Q: What does r2SCAN give for TlNa5O4 [Pbca]?
A: The d_NN(Tl–O) is 2.15 Å and the d_NN(Na–O) is 2.28 Å.

Q: What does r²SCAN+rVV10 give for Rb2Zn2SbAs [P-6m2]?
A: The d_NN(Zn–As) is 2.53 Å, the d_NN(Zn–Sb) is 2.53 Å and the d_NN(Rb–As) is 3.67 Å.

Q: What does r2SCAN give for Nb5Ag [Cmmm]?
A: The intraband plasma frequency is 4.97 eV, the root mean square (RMS) electron velocity on the Fermi surface is 4.38 ×10⁵ m/s, the ρ_0 × λ is 9.31 ×10⁻¹⁶ Ω m², the lowest Drude plasma frequency is 4.65 eV, the largest principal value of ω_p is 5.29 eV and the product of resistivity and electron mean free path along the most favourable axis is 8.28 ×10⁻¹⁶ Ω m².

Task: estimate the r²SCAN+rVV10 with HSE06 band edges result for a film of Rb2S3(110) [Cmc21] on GaN(10-10) [P63mc], coincidence cell 2.
Answer: band offset VBM(Rb2S3) − VBM(GaN) 0.471 eV and band offset CBM(Rb2S3) − CBM(GaN) -0.333 eV

Q: What does r2SCAN give for Hf2Pt2Au [P4/mbm]?
A: The ε_2 at 3 eV excluding the intraband (Drude) term is 13 and the ε_2 at 5 eV excluding the intraband (Drude) term is 10.

Task: estimate the r2SCAN result for Sr2CaP2O8 [R-3m].
Answer: hydrostatic pressure coefficient of the energy gap 58.5 meV/GPa, calculated derivative of the band gap with respect to ln V -5.90 eV, calculated dE_g^dir/d ln V -5.39 eV and inverse volume compressibility 101 GPa

Q: What does r2SCAN give for TaSrTeO6 [P-31c]?
A: The heat of formation is -2.34 eV per atom.

Task: estimate the HSE06 + spin-orbit coupling result for p-type transport in barium trifluoromethanesulfonate [C2/c] (remark: The holes are so heavy that they may hop rather than move in bands, which the calculation assumes).
Answer: Seebeck coefficient S at T = 600 K and doping concentration 1e+18 cm⁻³ 801 μV K⁻¹, Seebeck coefficient S at T = 600 K and doping concentration 1e+19 cm⁻³ 602 μV K⁻¹, Seebeck coefficient S at T = 600 K and doping concentration 1e+20 cm⁻³ 404 μV K⁻¹ and Seebeck coefficient S at T = 600 K and doping concentration 1e+21 cm⁻³ 202 μV K⁻¹